{"formula": "Ca4SO3", "sg": "Pm-3m", "xc": "PET-OMAD-S (machine-learned potential)", "volume of the unit cell (8 atoms) [Å³]": 129.1, "volume per atom [Å³]": 16.13}